Simulation summary

compound, symmetry, method, result
Li₂AuSb, "F4̄3m, No. 216", HSEsol, cell volume V (16 atoms) 272.5 Å³
hafnium disilicide (HfSi₂), "Fddd, No. 70", DFT (r2SCAN), conventional cell volume 383.8 Å³; number of atoms in the cell 24